Computed values

Calculations on rhombohedral Ba₃Bi₄Te₆F₆ (space group R-3m) with r²SCAN+rVV10 yield a total spin moment of 0.00 μB/formula unit.
With r²SCAN+U, we obtain for monoclinic Li₅Mn₄O₁₀ (space group C2) (remark: the magnetic order is undecided) a total spin moment of 13.00 μB/formula unit.